DFT results

Q: What does r2SCAN+rVV10 give for Ce₄N₂Te₂Se [C2/m, #12]?
A: The Ce 5d contribution to N(EF) in states per eV per Ce atom is 0.19, the Ce 4f contribution to N(EF) in states per eV per Ce atom is 1.61, the N 2p contribution to N(EF) in states per eV per N atom is 0.015, the Te 5s contribution to N(EF) in states per eV per Te atom is 0.001, the Te 5p contribution to N(EF) in states per eV per Te atom is 0.025 and the Se 4p contribution to N(EF) in states per eV per Se atom is 0.012.

Q: What does r2SCAN+rVV10 give for BaSr₂Te₃ [P-3m1, #164]?
A: The E above hull is 6 meV per atom, the crystal binding energy relative to isolated atoms is 4.33 eV/atom, the density is 4.93 g/cm³ and the formation energy with SOC is -2.051 eV/atom.

Q: What does GGA-PBEsol give for Hf2Zr2N3 [I4/mmm]?
A: The min. optical phonon freq. at Γ (imag. as negative) is 151.8 cm^-1, the phonon-limited basal-plane resistivity at room temperature is 32.56 μΩ cm, the phonon contribution to the c-axis resistivity at room temperature is 29.48 μΩ cm, the dimensionless electron–phonon coupling λel-ph is 0.537 and the mean free path le of conduction electrons at room temperature is 5.300 nm.

Q: What does r²SCAN give for manganese disilicide (MnSi₂) [I4/mmm, #139]?
A: The elastic stiffness constant C11 is 262 GPa, the elastic stiffness constant C12 is 133 GPa, the elastic stiffness constant C13 is 86.5 GPa, the elastic stiffness constant C33 is 466 GPa, the elastic stiffness constant C44 is 187 GPa and the elastic stiffness constant C66 is 156 GPa.

Task: estimate the MGGAC result for Sc₆Sn₂C [Fm-3m, #225] (in the Sc₆Sn₂O lattice).
Answer: density of states within about 0.2 eV of the Fermi energy 1.043 states/eV per atom

Q: What does GGA-PBEsol give for post-aragonite calcium carbonate (at 6 GPa)?
A: The harmonic average of the effective mass of holes over crystal directions is 1.301 m_0.

Task: estimate the GGA-PBEsol result for BaTe [Pm-3m] (-1.5% biaxial strain in the (001) plane) (remark: doubtful).
Answer: direction-averaged optical dielectric constant 9.770 and long-wavelength refractive index n∞ averaged over polarisation directions 3.126
Experimentally, unstrained BaTe (Fm-3m) has a refractive index of 2.44 (at 589 nm). Experimentally, unstrained BaTe (rock-salt, Fm-3m) has an electronic permittivity of 5.66.

Q: What does r2SCAN+rVV10 give for Tl₂AgYBr₆ [P2₁/c, #14]?
A: The E above hull is 21 meV per atom, the crystal binding energy relative to isolated atoms is 3.45 eV/atom, the density is 5.74 g/cm³ and the formation energy with SOC is -1.296 eV/atom.

Task: estimate the BEEF-vdW, with its ensemble's spread result for YAu3 [Pmmn].
Answer: E_form -0.72 eV/atom

Task: estimate the GGA-PBEsol result for Ru substituting for Co in CoPd2Al3 [P4/mmm] (1 in 4).
Answer: density of states within about 0.4 eV of the Fermi energy 0.374 states/eV per atom, spin polarization near the Fermi level 2.34 % and max. atomic spin moment ms 0.410 Bohr magnetons

Q: What does r²SCAN give for γ-brass Au₅Cd₈?
A: The 5d-projected electron count per Au site in the occupied bands is 9.8, the normalized first moment of the occupied Au 5d projected density of states about EF is -4.84 eV, the 4d-projected electron count per Cd site in the occupied bands is 10 and the normalized first moment of the occupied Cd 4d projected density of states about EF is -9.55 eV.

Q: What does HSEsol give for TlBiSe2 [R-3m]?
A: The E_form is -0.45 eV/atom.

Task: estimate the DD-RSH-CAM result for Cr on Y's site in YAuS2 [R-3m].
Answer: acceptor ionization energy (−1/0) 1.91 eV

Task: estimate the r2SCAN shifted to the HSE06 gap result for Ag2CuP4O12 [C2/c].
Answer: direct-transition absorption onset at α = 1 × 10⁴ cm⁻¹ 3.44 eV, calculated offset of the absorption onset above the band gap 0.03 eV, direct-transition absorption onset at α = 10 × 10⁴ cm⁻¹ 5.97 eV, α_dir(589 nm) 0.00 per μm and ideal solar conversion efficiency of a 0.5 micron thick PV cell without phonon-assisted absorption 0.9 %

Task: estimate the r2SCAN with HSE06 band edges result for As_S in sodalite-type Mg₄P₆N₁₂S.
Answer: (+1/+3) transition level above the valence band 0.26 eV, (+1/+3) transition level below the conduction band 6.10 eV, (0/+1) donor level above the valence band 1.14 eV, donor ionization energy (0/+1) 5.22 eV, acceptor ionization energy (−1/0) 2.41 eV and (−1/0) acceptor level below the conduction band 3.94 eV

Task: estimate the r²SCAN result for BaAgAu₂Si [P4/mmm, #123].
Answer: Im ε_inter at ħω = 3 eV 8.7 and Im ε_inter at ħω = 5 eV 4.8

Task: estimate the r2SCAN + spin-orbit coupling result for electrons as charge carriers in CdAl₄As₄S [R3m, #160].
Answer: thermopower at room temperature for a doping level of 1e+18 cm⁻³ -476 μV/K, thermopower at room temperature for a doping level of 1e+19 cm⁻³ -281 μV/K, thermopower at room temperature for a doping level of 1e+20 cm⁻³ -115 μV/K and thermopower at room temperature for a doping level of 1e+21 cm⁻³ -24 μV/K

Task: estimate the PET-OMat-S (machine-learned potential) result for PdCuO₂ [R-3m, #166].
Answer: elastic stiffness coefficient c44 30.08 GPa, Hill-averaged Poisson ratio 0.380, longitudinal wave velocity of the polycrystalline aggregate 5.278 km/s, aggregate shear-wave velocity VS 2.321 km/s and Debye temperature from elastic constants 346.3 K

Q: What does r2SCAN with HSE06 band edges give for Hᵢ in RbBaScSi₃O₉ [P2₁/c, #14] (at the chemical potential limit most favorable to the defect)?
A: The formation energy E_f of the defect with charge +1 for a Fermi level at the top of the valence band is -1.98 eV and the formation energy E_f of the defect with charge -1 for a Fermi level at the top of the valence band is 6.49 eV.

Q: What does r²SCAN give for Ga₂SnO₄ [Ama2, #40]?
A: The B/G is 2.51, the longitudinal sound velocity vL is 4.25 km/s, the transverse acoustic velocity is 2.17 km/s, the vm is 2.43 km/s, the θD is 294 K and the κL,min is 0.79 W/(m K).

Q: What does HSE06 give for Vac_Cu in Cu₂HgSiTe₃S [Cm, #8]?
A: The acceptor ionization energy (−1/0) is 0.02 eV and the (−1/0) acceptor level below the conduction band is 0.77 eV.

Task: estimate the MACE-MPA-0 (machine-learned potential) result for Hf₂Pt₃Al [R-3m, #166] (remark: without LO-TO splitting).
Answer: highest optical phonon frequency at Γ 350 cm^-1

Q: What does r2SCAN+U+rVV10 shifted to the HSE06 gap give for ordered VOI₀.₅Br₀.₅ [Pmm2, #25]?
A: The real part of the refractive index for E ∥ a at 589 nm is 2.69, the b-axis refractive index at 589 nm is 2.25 and the refractive index nc at 589 nm is 2.39.

Q: What does r2SCAN+D3(BJ) give for Sb₂Se₂Te [R3m, #160] (uniaxial strain ε = -3% along [0001])?
A: The min. optical phonon freq. at Γ (imag. as negative) is 47.00 cm^-1.